[MACE-MPA-0 (machine-learned potential)] alpha-Ti: unit cell volume = 34.55 Å³, number of atoms in the cell = 2, volume per atom = 17.28 Å³
[PBEsol] Pb4HgSe2Te3 [R3m, rhombohedral]: unit cell volume (hexagonal axes) = 902.0 Å³, number of atoms in the cell = 30
[r2SCAN+rVV10] La4As2N2Se [C2/m, monoclinic]: unit cell volume = 492.7 Å³, number of atoms in the cell = 18
[PBEsol] Cu3As [P6322, hexagonal]: unit cell volume = 116.8 Å³, number of formula units Z = 2
[HSE12] In3GaSbAs3 [Amm2, orthorhombic]: unit cell volume = 452.6 Å³, number of atoms in the cell = 16, volume per atom = 28.29 Å³
[r2SCAN+rVV10] C6H8CdN10S2 [P21/c, monoclinic]: unit cell volume = 615.1 Å³, number of atoms in the cell = 54
[r2SCAN+rVV10] Mg7Zr2S11 [C2/m]: unit cell volume (40 atoms) = 771.2 Å³
[PBEsol] Hf2Al [I4/mmm, tetragonal]: unit cell volume (6 atoms) = 118.1 Å³, volume per atom = 19.69 Å³
[r2SCAN] NiCN2 [P63/mmc, hexagonal]: unit cell volume = 78.40 Å³, number of atoms in the cell = 8
[r2SCAN+rVV10] YSnF7 [P21, monoclinic]: unit cell volume (Z = 2) = 259.6 Å³, volume per atom = 14.42 Å³
[r2SCAN+rVV10] Sr3La2W2O12 [R-3, rhombohedral]: unit cell volume (hexagonal axes, Z = 3) = 801.4 Å³, volume per atom = 14.06 Å³
[HSEsol] Cs12BiHg12Sb11Se36 [Cm, monoclinic]: unit cell volume (Z = 2) = 4589 Å³
[BEEF-vdW] HfPtAu2 [P4/mmm]: unit cell volume = 73.56 Å³, number of formula units Z = 1
[r2SCAN+rVV10] WTeSe [P63mc, hexagonal]: unit cell volume (6 atoms) = 137.9 Å³, volume per atom = 22.98 Å³
[r2SCAN] Sc3SiSe2 [C2/c]: unit cell volume = 491.8 Å³, number of atoms in the cell = 24
[r2SCAN] Na2Cd2OTe2 [C2/m, monoclinic]: unit cell volume = 358.1 Å³, number of atoms in the cell = 14